Calculated properties

- Ti4InS8 (R-3m): r²SCAN nearest neighbours (Ti–S) 2.43 Å, nearest neighbours (In–S) 2.80 Å